When Sr5Bi3 [P63/mcm] is calculated with r2SCAN+rVV10, the formation energy from the elements is -1.10 eV per atom.